## Fe5CoNi2 in I4/mmm, #139, biaxial ε_∥ = +1%, (001) plane
DFT (PBEsol) results
electronic density of states near the Fermi level (within about 0.2 eV): 0.896 states/eV per atom
near-E_F spin polarization: -39.91 %
largest local spin magnetic moment μ_spin: 2.568 μ_B
E_strain: 1.747 meV/atom
average in-plane stress (tensile positive): 2.683 GPa